DFT results

## MgAs$_4$ (space group P4$_1$2$_1$2)
DFT (r2SCAN) results
distance between nearest arsenic atoms: 2.42 Å
nearest-neighbour bond length d(Mg–As): 2.73 Å

## Sc$_2$NiZn$_{16}$ (space group R3m)
DFT (r2SCAN) results
distance between nearest zinc atoms: 2.48 Å
nearest-neighbour bond length d(Ni–Zn): 2.52 Å
nearest-neighbour bond length d(Sc–Ni): 2.91 Å
nearest-neighbour bond length d(Sc–Zn): 3.03 Å

## CaLaOsO$_6$ (space group P312)
DFT (r2SCAN) results
nearest-neighbour bond length d(Os–O): 1.88 Å
nearest-neighbour bond length d(Ca–O): 2.29 Å
nearest-neighbour bond length d(La–O): 2.44 Å

## C$_{25}$H$_{28}$N$_2$O$_{12}$S$_2$ (space group P1)
r2SCAN+rVV10 results
nearest-neighbour bond length d(H–O): 1.01 Å
nearest-neighbour bond length d(H–N): 1.03 Å
nearest-neighbour bond length d(C–H): 1.08 Å
nearest-neighbour bond length d(C–O): 1.23 Å
distance between nearest carbon atoms: 1.34 Å
nearest-neighbour bond length d(O–S): 1.44 Å

## Tl$_3$Bi$_3$PaS$_8$ (space group R$\bar{3}$m)
r2SCAN+rVV10 results
nearest-neighbour bond length d(Pa–S): 2.74 Å
nearest-neighbour bond length d(Bi–S): 2.83 Å
nearest-neighbour bond length d(Tl–S): 3.18 Å

## C18H18O2 (space group P-1)
r2SCAN+rVV10 results
nearest-neighbour bond length d(H–O): 1.02 Å
nearest-neighbour bond length d(C–H): 1.08 Å
nearest-neighbour bond length d(C–O): 1.23 Å
distance between nearest carbon atoms: 1.33 Å

## Cs$_3$Ac$_2$NpSe$_6$ (space group C2/m)
r2SCAN+rVV10 results
nearest-neighbour bond length d(Np–Se): 2.99 Å
nearest-neighbour bond length d(Ac–Se): 3.12 Å
nearest-neighbour bond length d(Cs–Se): 3.60 Å

## SrLaAsTe (space group R3m)
r2SCAN+rVV10 results
nearest-neighbour bond length d(La–As): 3.02 Å
nearest-neighbour bond length d(Sr–As): 3.19 Å
nearest-neighbour bond length d(La–Te): 3.31 Å